crystal  space group  method  nitrogen adsorption energy calculated with the RPBE functional [eV]
NaCl-type ThC(100) slab  -  RPBE  -0.91
rock-salt HfC(100) slab  -  RPBE  0.19
Ba4Zn2O(001) slab  P4/nmm  RPBE  -0.24